DFT results

Calculations on ordered ZrW0.5Mo0.5 (P4mm) with PBEsol+DMFT yield an electronic heat capacity coefficient γ of 4.416 mJ/(mol K²).
Calculations on a (001) film of Nb2Cu (about 9 Å thick, with Zr for the outermost Nb) with PBEsol+DMFT yield an electronic heat capacity coefficient γ of 7.272 mJ/(mol K²).